We ran DFT (r2SCAN) on ZrFe₆Ge₄ [R3̄m] and found that its volumetric mass density is 7.92 g/cm3, its energy above the convex hull of competing phases is 4 meV per atom, its E_coh is 4.69 eV atom⁻¹ and its electronic density of states at the Fermi level N(EF) is 0.35 per eV per atom.
When NiGa [P6/mmm] is calculated with DFT (r2SCAN), the volumetric mass density is 7.69 g/cm3, the energy above the convex hull of competing phases is -2 meV per atom, the E_coh is 4.15 eV atom⁻¹ and the electronic density of states at the Fermi level N(EF) is 0.37 per eV per atom.
We ran a learned potential on amorphous Ge24Sb20Se50.4Te5.6 and found that its specific mass is 4.871 g/cm3, its number density of atoms is 33.063 atoms/nm³ and its average CN is 2.812.
We ran DFT (r2SCAN) on PaOsAl2 [Fm-3m] and found that its volumetric mass density is 11.23 g/cm3, its energy above the convex hull of competing phases is 416 meV per atom and its E_coh is 5.57 eV atom⁻¹.
When amorphous Si–Mg–O (24.8 at.% Si, 12.8 at.% Mg and 62.4 at.% O) is calculated with r2SCAN+rVV10 (remark: a learned potential made the glass), the specific mass is 2.57 g/cm3.
When amorphous WTaCoN (atomic ratio W:Ta:Co:N = 46:29:10:15) is calculated with DFT (r2SCAN) (remark: a learned potential made the glass), the gravimetric density is 16.171 g/cm3, the mean coordination number (MCN) is 11.5, the average bond length is 2.782 Å and the energy of formation ΔEf is 0.020 eV atom⁻¹.
We ran DFT (r2SCAN) on Ti₅In₉Ge₆ [P2₁] and found that its volumetric mass density is 6.53 g/cm3, its E_coh is 3.71 eV atom⁻¹ and its electronic density of states at the Fermi level N(EF) is 0.335 per eV per atom.
We ran r2SCAN+rVV10 on Zn₆As₃Br₂Cl [Pbam] and found that its volumetric mass density is 4.80 g/cm3, its energy above the convex hull of competing phases is 11 meV per atom and its E_coh is 2.51 eV atom⁻¹.
When amorphous Hf–Sr–O (25.9 at.% Hf, 11.1 at.% Sr and 63 at.% O) is calculated with r2SCAN+rVV10 (remark: a learned potential made the glass), the specific mass is 7.74 g/cm3.
When amorphous Zn–In–Si–O (24.1 at.% Zn, 10.3 at.% In, 8.6 at.% Si and 56.9 at.% O) is calculated with r2SCAN+rVV10 (remark: a learned potential made the glass), the specific mass is 5.19 g/cm3.
We ran r2SCAN+rVV10 on K6Tl2TaNbO6F6 [Amm2] and found that its volumetric mass density is 4.98 g/cm3, its energy above the convex hull of competing phases is 26 meV per atom and its E_coh is 4.89 eV atom⁻¹.
When Si₂As₂O₇ [P1̄] is calculated with r2SCAN+rVV10, the volumetric mass density is 3.00 g/cm3, the energy above the convex hull of competing phases is 66 meV per atom and the E_coh is 5.44 eV atom⁻¹.
We ran DFT (r2SCAN) on NH₄Lu₂Be₂F₁₁ [R3] and found that its volumetric mass density is 4.54 g/cm3 and its E_coh is 5.08 eV atom⁻¹.
We ran DFT (r2SCAN) on LaMgTiN₃ [Cmcm] and found that its volumetric mass density is 5.35 g/cm3 and its E_coh is 5.54 eV atom⁻¹.
When CoGeNS2 [Pnma] is calculated with r2SCAN+rVV10, the volumetric mass density is 4.70 g/cm3, the energy above the convex hull of competing phases is 110 meV per atom and the E_coh is 4.30 eV atom⁻¹.
When amorphous MoZnAlB (atomic ratio Mo:Zn:Al:B = 44:18:12:26) is calculated with DFT (r2SCAN) (remark: a learned potential made the glass), the gravimetric density is 7.669 g/cm3, the mean coordination number (MCN) is 11.55, the average bond length is 2.621 Å and the energy of formation ΔEf is 0.009 eV atom⁻¹.